Simulation summary

LaPrC4 (space group P4/mmm)
functional: r²SCAN
unit cell volume (Z = 1): 100.6 Å³
volume per atom: 16.77 Å³

β-germanium telluride
functional: r²SCAN
cell volume V: 212.8 Å³
number of atoms in the cell: 8
volume per atom: 26.60 Å³